Calculated properties

Task: estimate the r2SCAN shifted to the HSE06 gap result for K3O2Pt in Pnnm, orthorhombic.
Answer: n∞ 1.89, electronic dielectric constant 3.57, refractive index at 589 nm 1.99, zero-frequency electronic birefringence Δn(0) 0.067, birefringence Δn at 589 nm 0.104 and photon energy hν at the 1 per micron onset of direct absorption 2.04 eV